Ba3Al2Si2 [Immm] by r2SCAN → Cv (T = 50 K) 67.2 J/(mol K), Cv (T = 100 K) 117.6 J/(mol K), Cv (T = 200 K) 154.0 J/(mol K), Cv (T = 298 K) 164.5 J/(mol K), Cv (T = 600 K) 172.2 J/(mol K), Cv (T = 1000 K) 173.6 J/(mol K)
MgPd6Sb2 [C2/m] by r2SCAN → E_above_hull 46 meV per atom, cohesive energy (E_coh) 3.98 eV per atom, density of states at the Fermi level 0.39 per eV per atom, unrenormalized Sommerfeld coefficient γ0 8.28 mJ/(mol K²), density 10.17 g/cm3, energy of formation including the spin-orbit interaction -0.479 eV per atom
Pt2Yb5 [C2/c] by r2SCAN → E_above_hull 0.0 meV per atom, cohesive energy (E_coh) 3.96 eV per atom, density of states at the Fermi level 0.87 per eV per atom, unrenormalized Sommerfeld coefficient γ0 14.28 mJ/(mol K²), density 11.15 g/cm3, energy of formation including the spin-orbit interaction -0.891 eV per atom
ErKS2 [R-3m] by r2SCAN+rVV10 → vibrational entropy at 50 K 12.8 J/(mol K), vibrational entropy at 100 K 42.8 J/(mol K), vibrational entropy at 200 K 94.8 J/(mol K), vibrational entropy at 298 K 130.8 J/(mol K), vibrational entropy at 600 K 198.0 J/(mol K), vibrational entropy at 1000 K 248.4 J/(mol K)
Pd15PtCu4 [P4/mmm] by r2SCAN → E_above_hull 8 meV per atom, cohesive energy (E_coh) 4.19 eV per atom, density of states at the Fermi level 1.12 per eV per atom, unrenormalized Sommerfeld coefficient γ0 53.0 mJ/(mol K²), density 11.86 g/cm3, energy of formation including the spin-orbit interaction -0.051 eV per atom
CuSr2O2I [R-3m] by PBEsol → lowest Γ-point phonon frequency excluding acoustic modes (imaginary reported as negative) 54.31 cm⁻¹, average ε∞ 4.220, isotropically averaged linear thermal expansion coefficient (TEC) at room temperature 11.72 ppm/°C, Grüneisen coefficient at a temperature of 300 K 1.113, constant-pressure heat capacity at room temperature 134.40 J/(mol K), S(298.15 K) 200.76 J/(mol K)
Mn3Se2S2 [P-1] by r2SCAN → E_above_hull 51 meV per atom, cohesive energy (E_coh) 3.83 eV per atom, density of states at the Fermi level 0.14 per eV per atom, unrenormalized Sommerfeld coefficient γ0 2.31 mJ/(mol K²), density 4.66 g/cm3
La2B3Cl [P-6m2] by r2SCAN → E_above_hull 0.0 meV per atom, cohesive energy (E_coh) 5.68 eV per atom, density of states at the Fermi level 0.42 per eV per atom, unrenormalized Sommerfeld coefficient γ0 5.94 mJ/(mol K²), density 5.27 g/cm3
NpIrAl4Si2 [P4/mmm] by r2SCAN → E_above_hull 0.0 meV per atom, cohesive energy (E_coh) 5.02 eV per atom, density of states at the Fermi level 0.28 per eV per atom, unrenormalized Sommerfeld coefficient γ0 5.28 mJ/(mol K²), density 7.00 g/cm3, energy of formation including the spin-orbit interaction -0.595 eV per atom
ScNi [Cmcm] by PBEsol+DMFT → γel 3.828 mJ/(mol K²)
AgCr2Te4 [Fd-3m] by r2SCAN+rVV10 → Cv (T = 50 K) 71.4 J/(mol K), Cv (T = 100 K) 126.7 J/(mol K), Cv (T = 200 K) 159.6 J/(mol K), Cv (T = 298 K) 167.3 J/(mol K), Cv (T = 600 K) 172.9 J/(mol K), Cv (T = 1000 K) 173.6 J/(mol K)
perovskite SnCaO3 by r2SCAN → Cv (T = 50 K) 12.0 J/(mol K), Cv (T = 100 K) 40.0 J/(mol K), Cv (T = 200 K) 79.0 J/(mol K), Cv (T = 298 K) 98.0 J/(mol K), Cv (T = 600 K) 116.5 J/(mol K), Cv (T = 1000 K) 121.5 J/(mol K)
InPd2Sr5 [I4/mcm] by r2SCAN → E_above_hull 0.0 meV per atom, cohesive energy (E_coh) 2.97 eV per atom, density of states at the Fermi level 0.32 per eV per atom, unrenormalized Sommerfeld coefficient γ0 6.00 mJ/(mol K²), density 4.70 g/cm3
Pt2ZrMgSr [I-4m2] by r2SCAN → E_above_hull 87 meV per atom, cohesive energy (E_coh) 4.99 eV per atom, density of states at the Fermi level 0.75 per eV per atom, unrenormalized Sommerfeld coefficient γ0 8.80 mJ/(mol K²), density 8.68 g/cm3, energy of formation including the spin-orbit interaction -0.861 eV per atom
Ag3Sn with Au substituted for 4 of the 18 Ag atoms and Zn for 1 of the 6 Sn atoms by r2SCAN → volume change on formation from the elements -4.68 %, formation energy -0.0438 eV/atom, energy above competing phases 0.033 eV/atom
UCaSr2As4 [P2/m] by r2SCAN+rVV10 → E_above_hull 91 meV per atom, cohesive energy (E_coh) 4.26 eV per atom, density of states at the Fermi level 0.24 per eV per atom, unrenormalized Sommerfeld coefficient γ0 4.56 mJ/(mol K²), density 5.67 g/cm3, energy of formation including the spin-orbit interaction -1.242 eV per atom
YHfNi2P2 [P63/mmc] by r2SCAN → E_above_hull 5 meV per atom, cohesive energy (E_coh) 5.67 eV per atom, density of states at the Fermi level 0.40 per eV per atom, unrenormalized Sommerfeld coefficient γ0 5.58 mJ/(mol K²), density 7.93 g/cm3, energy of formation including the spin-orbit interaction -1.241 eV per atom
GaNi3La2 [P63/mmc] by r2SCAN → E_above_hull 57 meV per atom, cohesive energy (E_coh) 4.50 eV per atom, density of states at the Fermi level 0.80 per eV per atom, unrenormalized Sommerfeld coefficient γ0 11.28 mJ/(mol K²), density 7.16 g/cm3
ZrSr16Ge15O48 [Fm-3m] by r2SCAN, harmonic, at constant volume → molar heat capacity at constant volume at 298 K (harmonic, r²SCAN) 1584 J/(mol K)
Ag2Ru5 [I4/mmm] by PBEsol+DMFT → γel 19.852 mJ/(mol K²)
NiGa with Al on 3 of 10 Ga sites by r2SCAN → volume change on formation from the elements -17.5 %, formation energy -0.458 eV/atom, energy above competing phases 0.026 eV/atom
VGeS4 [I41md] by PBEsol+DMFT → γel 11.550 mJ/(mol K²)
Au2Ag3Cu [P-1] by r2SCAN → E_above_hull 52 meV per atom, cohesive energy (E_coh) 3.23 eV per atom, density of states at the Fermi level 0.26 per eV per atom, unrenormalized Sommerfeld coefficient γ0 3.72 mJ/(mol K²), density 13.13 g/cm3, energy of formation including the spin-orbit interaction -0.011 eV per atom
AlMoSc [Imma] by r2SCAN → E_above_hull 29 meV per atom, cohesive energy (E_coh) 4.74 eV per atom, density of states at the Fermi level 0.69 per eV per atom, unrenormalized Sommerfeld coefficient γ0 4.89 mJ/(mol K²), density 5.17 g/cm3
MgPd5Cu2 [I4/mmm] by r2SCAN → E_above_hull 35 meV per atom, cohesive energy (E_coh) 4.02 eV per atom, density of states at the Fermi level 0.63 per eV per atom, unrenormalized Sommerfeld coefficient γ0 11.76 mJ/(mol K²), density 9.99 g/cm3
HfTi4Ru5 [P4/mmm] by r2SCAN → E_above_hull 20 meV per atom, cohesive energy (E_coh) 6.48 eV per atom, density of states at the Fermi level 0.22 per eV per atom, unrenormalized Sommerfeld coefficient γ0 5.2 mJ/(mol K²), density 9.75 g/cm3, energy of formation including the spin-orbit interaction -0.825 eV per atom
MnZn2AgSe4 [I-42m] by r2SCAN → E_above_hull 58 meV per atom, cohesive energy (E_coh) 3.03 eV per atom, density of states at the Fermi level 0.32 per eV per atom, unrenormalized Sommerfeld coefficient γ0 6.08 mJ/(mol K²), density 5.30 g/cm3
Li2PtSb [F-43m] by PET-OMAD-S (machine-learned potential) → lowest Γ-point phonon frequency excluding acoustic modes (imaginary reported as negative) 121.8 cm⁻¹, isotropically averaged linear thermal expansion coefficient (TEC) at room temperature 17.66 ppm/°C, Grüneisen coefficient at a temperature of 300 K 1.862, constant-pressure heat capacity at room temperature 92.16 J/(mol K), S(298.15 K) 127.24 J/(mol K)
Sc8ZnGa2 [C2/m] by r2SCAN → E_above_hull 68 meV per atom, cohesive energy (E_coh) 3.89 eV per atom, density of states at the Fermi level 0.66 per eV per atom, unrenormalized Sommerfeld coefficient γ0 17.1 mJ/(mol K²), density 3.94 g/cm3
PbRu2O6 [P-31m] by PBEsol+DMFT → γel 16.524 mJ/(mol K²)
V2NiSe6 [C2/m] by PBEsol+DMFT → γel 7.704 mJ/(mol K²)
Ga3NiSr [I4mm] by r2SCAN → E_above_hull 69 meV per atom, cohesive energy (E_coh) 3.45 eV per atom, density of states at the Fermi level 0.48 per eV per atom, unrenormalized Sommerfeld coefficient γ0 5.60 mJ/(mol K²), density 6.17 g/cm3